When SrLiP (P6_3/mmc) (ion: Li, by: vacancy, directions: 1) is calculated with a search for hops corrected in HSE06 (with a learned potential, which alone relaxed some or all structures), the activation energy for lithium migration by the vacancy mechanism along the most favourable path, calculated with HSE06 is 1.91 eV.